Simulation summary

According to r²SCAN, BaCu2Ni3 [P6/mmm] has a volume of 15.3 Å^3/atom.
At the r²SCAN level, HfPt2Ag [I4/mmm] shows a number of 5d electrons per hafnium atom in filled states of 3.0, a DOS-weighted average of E − E_F over occupied Hf 5d states of -3.42 eV, a number of 5d electrons per platinum atom in filled states of 9.0, a DOS-weighted average of E − E_F over occupied Pt 5d states of -3.62 eV, a number of 4d electrons per silver atom in filled states of 9.7 and a DOS-weighted average of E − E_F over occupied Ag 4d states of -5.42 eV.
At the r2SCAN+rVV10 level, Tl2Y2ZrSe6 [C2/m] shows an average Tl Bader charge of 0.61 e, an average Y Bader charge of 1.94 e, an average Zr Bader charge of 2.07 e and an average Se Bader charge of -1.20 e.
According to HSE, Cu3O [P-31m] (at 12 GPa) has a minimum optical phonon frequency ω_min at the Γ point (imaginary modes negative) of 107.6 cm^-1.
At the TPSSh level, BaCrLi2O4 [I-42m] (↑↑↓↓ spin order) shows a magnetic moment of 0.00 Bohr magnetons per atom.
At the GGA-PBEsol level, the (100) surface of CoPd3Ni4 [I4/mmm] (5.5 Å film) shows a magnetic moment of 0.77 Bohr magnetons per atom.
At the PET-OMAD-S (machine-learned potential) level, As2Ba2CuLi [P-6m2] shows a volume of 25.2 Å^3/atom.
At the r2SCAN+rVV10 level, C8H8CuN6O4 [P2_1/c] shows a volume of 9.8 Å^3/atom.
According to BEEF-vdW, phenakite (beryllium orthosilicate) has an elastic stiffness c33 of 372 GPa, an elastic stiffness c44 of 84.3 GPa and an elastic stiffness c66 of 87.0 GPa. Measurements on Be2SiO4 (R-3) find a C33 of 391 GPa (phenacite, single crystal, 298 K) and a C44 of 91.4 GPa (phenacite, single crystal, 298 K).
At the r2SCAN+SOC level, the (100) face of IrLa4Ru [Cmmm] (film thickness 14.1 Å) (remark: doubtful: it includes the strain energy of another functional's geometry) shows a specific surface energy of 0.72 J/m^2.
At the r²SCAN level, AsLa3O3 [R-3] shows a volume of 22.4 Å^3/atom.
At the r²SCAN level, alpha-trizinc bis(orthophosphate) shows a convex hull distance ΔE_hull of 0.0 meV atom⁻¹, an atomization energy per atom of 4.74 eV atom⁻¹ and a crystal density of 3.83 g/cm^3. As measured, it has a density of 3.83 g/cm³ (monoclinic).
At the r2SCAN+U level, AgCr2CuO4 [P-6m2] shows an electric field gradient V_zz at Ag of -17.3 ×10²¹ V/m², a η_Q(Ag) of 0.00, an electric field gradient V_zz at Cu of -8.02 ×10²¹ V/m², a η_Q(Cu) of 0.00, a Cu quadrupolar coupling constant C_Q (absolute value) of 42.6 MHz and a highest zero-field quadrupole resonance frequency of the Cu nuclei of 21.3 MHz.
At the rMS-RPBEl level, the (100) face of Fe2NiPd [I4/mmm] (film thickness 3.6 Å) shows a magnetic moment of 1.84 Bohr magnetons per atom.
At the r²SCAN level, the (101) face of NTm3Zn [Pnma] shows a specific surface energy of 1.38 J/m^2.
At the r2SCAN+rVV10 level, Sn(101) (I4_1/amd) on Nb2Se(100) (C2/m), coincidence cell 2 shows a work of separation of 1.42 J/m^2, a minimum atom–atom distance between film and substrate of 2.86 angstrom and a contact potential of 0.0737 eV.
At the r²SCAN level, AgF6Te [Fm-3m] (+2.4% isotropic strain within the (111) plane) shows a minimum optical phonon frequency ω_min at the Γ point (imaginary modes negative) of 31.88 cm^-1.
At the r2SCAN+rVV10 with HSE06 band edges level, MgF2(110) (P4_2/mnm) covered by BaGeO3(001) (P2_12_12_1), coincidence cell 2 shows a hole barrier from the film into the substrate of 3.03 eV and an electron barrier from the substrate into the film of -1.10 eV.
At the r2SCAN+rVV10 with HSE06 band edges level, Se on As's site in orpiment (As2S3) [P21/c] (site 4e at 0.1 0.31 0.23, in the growth that favours it most) shows a defect formation energy at mid-gap of 1.10 eV.
According to r²SCAN, AgLaPt [Pnma] has a modulus of rigidity (G) of 29.9 GPa, a Young's modulus of 81.1 GPa, a Poisson's ratio ν of 0.35, a crystal density of 10.8 g/cm^3, a bulk modulus (K) of 92.9 GPa and an A^U of 0.27.
According to r²SCAN, NaAlH4 [I41/a] has a high-frequency edge of the phonon DOS of 1821 cm^-1, an average phonon frequency of 750 cm^-1, a Debye temp. (from avg. phonon frequency) of 1439 K, a largest gap in the phonon spectrum of 731 cm^-1, a ZPE of 139.5 meV atom⁻¹ and a heat capacity per unit mass at constant volume and 298 K of 1.43 J g⁻¹ K⁻¹.
According to r2SCAN with spin–orbit coupling, C32H30N10O4S2 [P-1] has a spin-splitting energy ΔE (VB) of 0.00 meV, a VB spin-splitting coefficient α of 0.00 eV Å, a conduction-band spin splitting of 0.00 meV and a linear spin-splitting coefficient of the conduction band of 0.00 eV Å.
At the r2SCAN+rVV10 level, Ba5SiAt4 [I4/m] shows an interband contribution to ε_2 at 0.5 eV of 6.2, an interband contribution to ε_2 at 0.75 eV of 2.1, an interband contribution to ε_2 at 1 eV of 1.8, an interband contribution to ε_2 at 1.25 eV of 4.6, an interband contribution to ε_2 at 1.5 eV of 5.7 and an interband contribution to ε_2 at 2 eV of 4.3.
At the r²SCAN level, B2 YAu [Pm-3m] shows an ω_p of 5.60 eV, a root-mean-square Fermi velocity of 7.38 ×10⁵ m/s and a figure of merit ρ_0λ of 12.0 ×10⁻¹⁶ Ω m².
At the r2SCAN+rVV10 level, Bi2Cd [Pnnm] shows a magnetic moment of 0.00 Bohr magnetons per atom.
According to GGA-PBEsol, Al4As5In2P [P3m1] has an elastic stiffness c33 of 139.4 GPa, an elastic stiffness c44 of 27.60 GPa, a ν (Hill average) of 0.286, a Vickers hardness (empirical model) of 5.135 GPa, an isotropic aggregate V_P of 5.162 km/s and a polycrystalline transverse sound velocity of 2.824 km/s.
At the GGA-PBEsol level, a neutral Se-on-Te antisite in Cd8S5SeTe2 [Pmm2] (32-atom cell, from the pure elements) shows a formation enthalpy of -0.48 eV.
According to r2SCAN shifted to the HSE06 gap with spin–orbit coupling, AtBrN2Sr4 [R-3m] has a calculated E_onset − E_g of 0.52 eV, a lowest photon energy with direct absorption coefficient α_dir ≥ 10 μm⁻¹ of 3.40 eV, a direct contribution to the absorption coefficient at 589 nm of 0.00 per μm and an ideal solar conversion efficiency of a 0.5 micron thick PV cell without phonon-assisted absorption of 9.7 %.
According to r2SCAN+U, vanadium(III) oxyhydroxide [Pc] has a modulus of rigidity (G) of 95 GPa and a Young's modulus of 237 GPa.
At the r2SCAN+rVV10 level, BaLaSe2 [P6_3/mmc] shows an interband contribution to ε_2 at 0.5 eV of 18, an interband contribution to ε_2 at 0.75 eV of 5.9, an interband contribution to ε_2 at 1 eV of 3.1, an interband contribution to ε_2 at 1.25 eV of 3.1, an interband contribution to ε_2 at 1.5 eV of 1.9 and an interband contribution to ε_2 at 2 eV of 1.9.
According to HSE, the (101) surface of Ag2CdSnSe2S2 [Fmm2] (ending in S over CdSn, from the bulk band edges) has a surface electron affinity of 6.42 eV.
According to r²SCAN, a neutral Se monovacancy (V_Se) in BiRhSe [P2_13] (Se-rich) has an unrelaxed formation energy E_f of 3.39 eV and a net magnetic moment change Δμ of 0.0 μ_B.